Simulation summary

formula, symmetry, theory, result
CsRhPb₄, "P4/nbm, No. 125", DFT (PBE), volume of the conventional unit cell 427.8 Å³; number of atoms in the cell 12
CdMg₂S₃, "I4̄m2, No. 119", rev-vdW-DF2, cell volume V (Z = 2) 291.1 Å³
TaWMoAs₃, "Amm2, No. 38", DFT (PBEsol), unit cell volume (Z = 2) 195.7 Å³
BaZnInGa₂, "Imm2, No. 44", PET-OMAD-S (machine-learned potential), unit cell volume (10 atoms) 230.0 Å³; volume per atom 23.00 Å³
MgMn2HfO6, R3, MACE-MPA-0 (machine-learned potential), volume of the unit cell (hexagonal axes) 339.1 Å³; number of formula units Z 3; volume per atom 11.30 Å³
Al2SbAs, P-4m2, r2SCAN+rVV10, volume of the unit cell 103.3 Å³; number of formula units Z 1; volume per atom 25.82 Å³
SrSnSO6, P312, r2SCAN meta-GGA, unit cell volume (Z = 1) 115.5 Å³
ScNi4Ga2, Fmmm, r2SCAN meta-GGA, unit cell volume (Z = 4) 361.8 Å³; volume per atom 12.92 Å³
ordered CuGa₀.₅Al₀.₅O₂, "C2/m, No. 12", PBE+U, cell volume 174.8 Å³; number of atoms in the cell 16; volume per atom 10.92 Å³
Zr₅NbAu₂, "P4̄m2, No. 115", r2SCAN meta-GGA, volume of the unit cell 162.3 Å³; number of formula units Z 1
Lu8C3N, R-3m, PET-MAD-S 1.6 (machine-learned potential), "unit cell volume (hexagonal axes, 36 atoms) 729.1 Å³; volume per atom 20.25 Å³"
zinc-blende cadmium(II) sulfide, -, PBE+D3, cell volume V 198.7 Å³; number of formula units Z 4
Rb₂Au₂I₃Cl₃, "Fmm2, No. 42", PET-MAD-S 1.6+D3(BJ) (machine-learned potential), volume of the conventional unit cell 1355 Å³; number of formula units Z 4; volume per atom 33.88 Å³
Tl2CeP2S7, P21/c, r2SCAN+D4, cell volume V (Z = 4) 1232 Å³; volume per atom 25.66 Å³
Fe₄Rh₅Cu, "P4/mmm, No. 123", DFT (PBEsol), cell volume V 129.5 Å³; number of formula units Z 1; volume per atom 12.95 Å³
TiSnO₃, "R3̄, No. 148", r2SCAN+U, "unit cell volume (hexagonal axes, Z = 6) 484.8 Å³; volume per atom 16.16 Å³"